Simulation summary

hexagonal potassium zirconate in P63/mcm by HSE06+D3 → calculated minimum vertical gap between the valence and conduction bands 6.03 eV, crystal density 4.09 g cm⁻³ [experiment: K2ZrO3 (Pnma): density 3.3 g/cm³ (single crystal, X-ray density, X-ray diffraction)]
hexagonal SnTiO3 in P6322 by r2SCAN meta-GGA → calculated minimum vertical gap between the valence and conduction bands 1.80 eV
orthorhombic AlBiBa2S5 in Cmc21 by r2SCAN+rVV10 → calculated minimum vertical gap between the valence and conduction bands 2.55 eV, calculated Eg^SOC 1.92 eV
monoclinic PaLi2Cs2Se4 in C2/m by HSE06 hybrid DFT → calculated minimum vertical gap between the valence and conduction bands 2.22 eV
monoclinic ZnNa3F6 in P21/c by HSE06 hybrid DFT → calculated minimum vertical gap between the valence and conduction bands 1.31 eV
monoclinic C4H6HgN8S2 in P21/c by HSE06 hybrid DFT → calculated minimum vertical gap between the valence and conduction bands 3.73 eV, calculated Eg^SOC 3.72 eV, calculated minimum direct band gap with spin-orbit coupling 3.72 eV
rhombohedral MnZn2F6 in R3 by HSE06 hybrid DFT → calculated minimum vertical gap between the valence and conduction bands 4.08 eV
Tl2PuSbSe4 in P2/m by r2SCAN+rVV10 → calculated minimum vertical gap between the valence and conduction bands 0.73 eV, calculated Eg^SOC 0.15 eV
epsilon-tellurium tetraiodide, using the r2SCAN-rVV10 relaxed structure by r2SCANh → calculated minimum vertical gap between the valence and conduction bands 2.30 eV
MnHPO3 in P21/c by HSE06 hybrid DFT → calculated minimum vertical gap between the valence and conduction bands 5.74 eV
tetragonal AgLi2RbBr4 in I-42m by HSE06 hybrid DFT → calculated minimum vertical gap between the valence and conduction bands 4.44 eV, calculated Eg^SOC 4.36 eV
Li2MgH4 in Cmmm by HSE06 hybrid DFT → calculated minimum vertical gap between the valence and conduction bands 5.06 eV
CaHo2S4 in Pnma by HSE06 hybrid DFT (remark: 4f levels left out) → calculated minimum vertical gap between the valence and conduction bands 2.41 eV
CsLiCdP2O7 in Pmc21 by HSE06 hybrid DFT → calculated minimum vertical gap between the valence and conduction bands 5.67 eV, calculated Eg^SOC 5.63 eV
rhombohedral Ga2Sr3O6 in R-3 by HSE06 hybrid DFT → calculated minimum vertical gap between the valence and conduction bands 4.47 eV, calculated Eg^SOC 4.45 eV, crystal density 4.63 g cm⁻³, formation energy with respect to competing phases 45 meV atom⁻¹
YZnAsS in P3m1 by HSE06 hybrid DFT → calculated minimum vertical gap between the valence and conduction bands 2.74 eV, calculated Eg^SOC 1.57 eV, crystal density 4.74 g cm⁻³, formation energy with respect to competing phases 3 meV atom⁻¹
trigonal CsP3O8 in P-3 by HSE06 hybrid DFT → calculated minimum vertical gap between the valence and conduction bands 7.30 eV, calculated Eg^SOC 7.16 eV
orthorhombic Cu3Ba2O6 in Fmmm by HSE06 hybrid DFT → calculated minimum vertical gap between the valence and conduction bands 0.29 eV
MgHg3Te4 in Pmn21 by HSE06 hybrid DFT → calculated minimum vertical gap between the valence and conduction bands 0.83 eV, calculated Eg^SOC 0.54 eV, calculated minimum direct band gap with spin-orbit coupling 0.54 eV
trigonal Ta2SrBa3O9 in P-3m1 by GW (G0W0@r2SCAN) → calculated minimum vertical gap between the valence and conduction bands 5.63 eV, quasiparticle weight at the valence band maximum 0.76, QP weight at the CBM 0.82, calculated Eg^SOC 5.46 eV, calculated minimum direct band gap with spin-orbit coupling 5.54 eV
tetragonal RbICl4 in I4/mcm by r2SCAN+rVV10 → calculated minimum vertical gap between the valence and conduction bands 2.66 eV, calculated Eg^SOC 2.53 eV
orthorhombic As2TeS2 in Pnn2 by HSE06 hybrid DFT → calculated minimum vertical gap between the valence and conduction bands 1.87 eV
Ca3SbP in Pmma by HSE06 hybrid DFT → calculated minimum vertical gap between the valence and conduction bands 0.11 eV, calculated Eg^SOC 0.09 eV, calculated minimum direct band gap with spin-orbit coupling 0.09 eV
orthorhombic Rb2BiI5O15 in Aem2 by HSE06 hybrid DFT → calculated minimum vertical gap between the valence and conduction bands 4.31 eV, calculated Eg^SOC 3.93 eV, calculated minimum direct band gap with spin-orbit coupling 3.95 eV
rhombohedral sodium lutetium sulfide in R-3m by vdW-DF2 → calculated minimum vertical gap between the valence and conduction bands 3.33 eV
monoclinic silver metaborate in Cc by HSE06 hybrid DFT → calculated minimum vertical gap between the valence and conduction bands 2.92 eV, calculated Eg^SOC 2.78 eV, crystal density 3.97 g cm⁻³, formation energy with respect to competing phases 37 meV atom⁻¹
CdAl4As4S in R3m by HSE06 hybrid DFT → calculated minimum vertical gap between the valence and conduction bands 2.42 eV, calculated Eg^SOC 2.14 eV
rhombohedral MgPbAg2Cl6 in R3 by HSE06 hybrid DFT → calculated minimum vertical gap between the valence and conduction bands 4.53 eV, calculated Eg^SOC 3.87 eV, calculated minimum direct band gap with spin-orbit coupling 3.95 eV
tetragonal ZnSrPH in P4/nmm by HSE06 hybrid DFT → calculated minimum vertical gap between the valence and conduction bands 1.61 eV, calculated Eg^SOC 1.60 eV
trigonal AgThLiAs2 in P3m1 by r2SCAN meta-GGA → calculated minimum vertical gap between the valence and conduction bands 1.58 eV, calculated Eg^SOC 1.09 eV
monoclinic gadolinium zirconate in P21/c by HSE06 hybrid DFT → calculated minimum vertical gap between the valence and conduction bands 5.52 eV
triclinic Hf7CaO15 in P1 by HSE06 hybrid DFT → calculated minimum vertical gap between the valence and conduction bands 5.86 eV, calculated Eg^SOC 5.83 eV, calculated minimum direct band gap with spin-orbit coupling 5.86 eV